{"formula": "tetragonal Au2 O4 Zn1", "sg": "I4_1/a, tetragonal", "case": "conduction-band electrons", "xc": "r2SCAN + spin-orbit coupling", "remark": "The undoped crystal's own electrons and holes change the coefficient by 10 μV/K or more up to 10¹⁸ per cm³ at 900 K, and the second set's often at heavier doping and lower temperature too. Those values hang on the gap, and on giving electrons and holes the same relaxation time. r2SCAN usually makes a gap too narrow. HSE06 gives these bands a gap of 2.74 eV", "Seebeck coefficient (1e+18 cm⁻³ doping, 600 K) [μV/K]": -786, "Seebeck coefficient (1e+19 cm⁻³ doping, 600 K) [μV/K]": -588, "Seebeck coefficient (1e+20 cm⁻³ doping, 600 K) [μV/K]": -390, "Seebeck coefficient (1e+21 cm⁻³ doping, 600 K) [μV/K]": -194}